Calculated properties

We ran DFT-r2SCAN on V2Ru3Pd3 in No. 47 and found that its first-neighbor distance r(V–Ru) is 2.61 Å, its first-neighbor distance r(Ru–Pd) is 2.65 Å and its shortest Pd–Pd distance is 2.66 Å.
We ran DFT-r2SCAN on Th2Cu4GaSi3 in No. 115 and found that its electron occupation of the 4s subshell per gallium atom is 1.2, its normalized first moment of the occupied Ga 4s projected density of states about EF is -6.74 eV, its electron occupation of the 4p subshell per gallium atom is 2.3, its normalized first moment of the occupied Ga 4p projected density of states about EF is -3.47 eV, its electron occupation of the 3p subshell per silicon atom is 3.1 and its normalized first moment of the occupied Si 3p projected density of states about EF is -3.35 eV.
When Sr4Cu2O7 in No. 14 is calculated with DFT-HSE06, the calculated E_gap is 2.17 eV.
When Na2LiSb in No. 194 is calculated with r2SCAN+rVV10, the density of states effective mass for electrons is 0.20 m_0, the conduction-band effective DOS at 300 K is 2.2e+18 per cm³, the ΔE to next CB is 1.89 eV, the mh is 0.94 m_0, the hole density-of-states effective mass is 2.7 m_0 and the Nv at 300 K is 1.1e+20 per cm³.
When Mn2Mo3O8 in No. 186 (geometry optimized at the r²SCAN+U level) is calculated with LC-ωPBE, the calculated E_gap is 8.00 eV.
When Pt4Zn3Ga (100) in No. 139 (10.0-Å-thick slab) is calculated with BEEF-vdW, the electronic density of states near the Fermi level (within about 0.2 eV) is 0.387 states/eV per atom.
When LiRaPO4 in No. 159 is calculated with DFT-r2SCAN, the electron effective mass is 0.49 m_0.
We ran r2SCAN+U on PbNp(PO4)2 in R-3 and found that its volume per atom is 13.2 Å3/atom.
We ran mBEEF on Nb5Ni2 in I4/mmm and found that its calculated E_gap is 0.00 eV.
We ran DFT-r2SCAN on TiPdAu2 in No. 59 and found that its net magnetic moment μ is 0.00 Bohr magnetons per atom.
When Cs4BaSr3Bi4 in No. 121 is calculated with PET-OMat-S (machine-learned potential), the frequency of the lowest Γ-point optical mode (negative values denote imaginary frequencies) is 24.33 cm^-1.
We ran r2SCAN with the gap of HSE06, with independent particles on Ca2Dy2Ti2TaNbO8N4 in No. 1 and found that its extinction coefficient k of the film at 193 nm is 1.16 and its film refractive index at 193 nm is 2.27.